Task: estimate the PET-OMat-S (machine-learned potential) result for Co substituting for Rh in Rh2In9 [P21/c] (1 in 8).
Answer: substitution energy E_sub 1.21 eV

Q: What does PBEsol give for W replacing Sn in Sn₆SiO₈ [I-4m2] (site fraction 1/12)?
A: The substitution energy E_sub is 3.85 eV.

Task: estimate the PBEsol result for Bi substituting for Cd in chalcopyrite CdSiAs2 [I-42d] (1 in 8).
Answer: substitution energy E_sub 1.88 eV

Task: estimate the MACE-MPA-0 (machine-learned potential) result for Si replacing Ge in Nb₂BGe [P6₃/mmc] (site fraction 1/8).
Answer: substitution energy E_sub -0.15 eV

Task: estimate the PET-OMat-S (machine-learned potential) result for Ge substituting for Al in B20 PtAl [P213] (1 in 16).
Answer: substitution energy E_sub 1.57 eV

Q: What does optB88-vdW give for In replacing Ir in Ca₄IrO₆ [R-3c] (site fraction 1/4) (remark: doubtful: it includes the strain energy of another functional's geometry)?
A: The substitution energy E_sub is -0.75 eV.

Q: What does PBEsol give for Sb replacing Ge (site 4 of 7) in Ge₁₃C [I-4m2] (site fraction 1/26)?
A: The substitution energy E_sub is 0.88 eV.

Q: What does LAK give for As replacing Sc in Sc₄C₃ [I-43d] (site fraction 1/16) (remark: doubtful: it includes the strain energy of another functional's geometry)?
A: The substitution energy E_sub is 2.79 eV.